Calculations on rock-salt hafnium monocarbide (HfC) (at 12 GPa) with PET-OMAD-S (machine-learned potential) yield a mean linear thermal expansion coefficient at 300 K of 4.882 10⁻⁶/K, a mean Grüneisen parameter at 300 K of 1.532, a heat capacity at constant pressure at 300 K of 37.42 J/(mol K) and an entropy at 298.15 K of 39.04 J/(mol K). When HfC (Fm-3m) at ambient pressure is measured, the heat capacity is 34.4 J/(mol K) (298.15 K) and the standard entropy is 9.85 cal/(mol K) (298 K). When HfC (fcc, Fm-3m) at ambient pressure is measured, the linear thermal expansion coefficient is 6.6 10⁻⁶/K.

Calculations on CuAu-ordered Al0.5Ga0.5As with PET-OMAD-S (machine-learned potential) yield a mean linear thermal expansion coefficient at 300 K of 4.998 10⁻⁶/K, a mean Grüneisen parameter at 300 K of 0.591, a heat capacity at constant pressure at 300 K of 45.62 J/(mol K) and an entropy at 298.15 K of 61.96 J/(mol K).